DFT results

| Compound | Space group | Functional | Result |
|---|---|---|---|
| PdAl4Si | I41/amd | PET-MAD-S 1.6 (machine-learned potential) | unit cell volume 416.5 Å³; number of atoms in the cell 24; volume per atom 17.35 Å³ |
| trigonal NaLaGeI$_{3}$Br$_{3}$ | P3 | DFT (PBE) | conventional cell volume (Z = 1) 298.5 Å³; volume per atom 33.17 Å³ |
| hexagonal InMo$_{3}$Te$_{3}$ | P6$_{3}$/m | r2SCAN+rVV10 | cell volume 354.8 Å³; number of formula units Z 2; volume per atom 25.34 Å³ |
| tetragonal CsAuCl3 perovskite | I4/mmm | BLYP | cell volume V (Z = 4) 727.8 Å³; volume per atom 36.39 Å³ |
| hexagonal CdAl$_{8}$B$_{14}$ | P-6m2 | r2SCAN meta-GGA | volume of the unit cell 216.7 Å³; number of formula units Z 1; volume per atom 9.420 Å³ |
| orthorhombic Pb$_{5}$Se$_{4}$Te | Immm | PET-OMat-S (machine-learned potential) | unit-cell volume 622.2 Å³; number of formula units Z 2; volume per atom 31.11 Å³ |
| CoCu2 | Cmcm | r2SCAN meta-GGA | unit cell volume 135.6 Å³; number of atoms in the cell 12 |
| monoclinic strontium orthogermanate (Sr$_{2}$GeO$_{4}$) | P2$_{1}$/c | DFT (PBEsol) | volume of the unit cell (Z = 4) 411.6 Å³; volume per atom 14.70 Å³ |